DFT results

| Crystal | Symmetry | Theory | RPA underbinding in the cohesive energy [eV per atom] |
|---|---|---|---|
| As2Te2Se | #166 | derived from diffusion Monte Carlo on cohesion (with LDA's fixed nodes) and from the RPA on formation and cohesion (on r2SCAN's orbitals) | 0.07 |